{"compound": "Sc2SnS4", "space_group": "Pnma", "system": "(100) surface", "method": "r²SCAN", "surface ionisation energy [eV]": 5.4}
{"compound": "CaAl2O(BO3)2", "space_group": "R-3c, #167", "system": "V(O), 6a site at (0, 0, 0.25)", "method": "DD-RSH-CAM", "remark": "further charges may be stable", "(+2/0) transition level above the valence band [eV]": 4.54, "(+2/0) transition level below the conduction band [eV]": 4.90}
{"compound": "AcWO4Br", "space_group": "C2/m, #12", "method": "r²SCAN", "DOS effective mass md* of the conduction band [m₀]": 1.8, "effective density of states at the conduction band edge at 300 K [cm^-3]": 6.1e+19, "energy difference between the first and second conduction bands [eV]": 0.19, "hole effective mass [m₀]": 1.5, "density-of-states mass md* for holes [m₀]": 9.2, "valence band effective density of states Nv at 300 K [cm^-3]": 7.1e+20}
{"compound": "BiGa2Se4", "space_group": "P4/nnc, #126", "method": "r²SCAN+rVV10", "formation energy [eV atom⁻¹]": -0.6}
{"compound": "Hg3PbS2Se2", "space_group": "Cmm2", "method": "HSE", "remark": "doubtful: it relaxed to a cell whose proportions differ from the given one's by over 8%", "mean atomic volume [A^3/atom]": 30}
{"compound": "K2NpI4Cl2", "space_group": "C2/m, #12", "method": "r²SCAN+U", "modulus of the Np atomic spin moment with SO coupling [μB]": 2.80}
{"compound": "PbSnTe2", "space_group": "R3m, #160", "method": "r²SCAN+rVV10", "lead 6s occupation number per atom": 1.9, "Pb 6s-band center vs. VBM (occupied states) [eV]": -8.25, "lead 6p occupation number per atom": 1.9, "tin 5s occupation number per atom": 1.9, "Sn 5s-band center vs. VBM (occupied states) [eV]": -6.23, "tin 5p occupation number per atom": 2.0}
{"compound": "TmRuB2", "space_group": "Pnma, #62", "method": "r²SCAN", "smallest boron–boron separation d_min [Å]": 1.75, "minimum ruthenium–boron bond distance d_min [Å]": 2.23, "minimum thulium–boron bond distance d_min [Å]": 2.58}